Q: What does r2SCAN+rVV10 give for delafossite SmCuO2?
A: The cell volume V (hexagonal axes) is 196.6 Å³ and the number of atoms in the cell is 12.

Q: What does LDA give for Sb2Se2Te in R-3m?
A: The cell volume V (hexagonal axes) is 409.5 Å³, the number of formula units Z is 3 and the volume per atom is 27.30 Å³.